| formula | space group | functional | result |
|---|---|---|---|
| monoclinic PbKRb2Cl6 | P21/c, no. 14 | r²SCAN+rVV10 | distance to the convex hull 52 meV atom⁻¹; atomisation energy per atom 3.18 eV atom⁻¹; density ρ 3.24 g/cm3; SOC-corrected formation energy -1.798 eV atom⁻¹ |
| monoclinic CoPbRbCl5 | C2/c, no. 15 | r²SCAN+U+rVV10 | distance to the convex hull 69 meV atom⁻¹; density ρ 3.53 g/cm3; SOC-corrected formation energy -1.394 eV atom⁻¹ |